ICl (Cmcm) by PBEsol+D3(BJ) (remark: doubtful: it relaxed to a cell whose proportions differ from the given one's by over 8%) → calculated min. direct gap 1.384 eV
Ga4BP4Sb (R3m), at 3 GPa by PBEsol (remark: without LO-TO splitting) → highest phonon wavenumber at q = 0 (without LO–TO splitting) 561 1/cm
KBiMgI6 (P312) by r2SCAN+rVV10 shifted to the HSE06 gap → refractive index in the long-wavelength limit 2.19, high-frequency relative permittivity 4.78, n at 589 nm 2.34, long-wavelength Δn 0.066, birefringence at 589 nm 0.092, constringence 9.6
Ti2WRu (Fm-3m, No. 225) by PET-OMat-S (machine-learned potential) → lowest optical phonon frequency at Γ (imaginary shown as negative) 140.5 1/cm
CsRb4I4Cl (Immm) by PBEsol → relative permittivity εr (electronic contribution, averaged over directions) 2.812, polarization-averaged long-wavelength refractive index 1.677
SrAg6In6 (Immm, No. 71) by r2SCAN → Bader partial charge averaged over Sr sites 1.35 e, Bader partial charge averaged over Ag sites -0.31 e, Bader partial charge averaged over In sites 0.09 e
MnSc2TeO8 (Cmmm), (021) surface, ending in half a plane of O over half a plane of TeO2, half a plane of O and Sc by r2SCAN+U → surface energy per unit area 1.26 J/m²
SrLa6Zr7N14 (R-3, No. 148) by r2SCAN → atomic volume 14.6 Å³/atom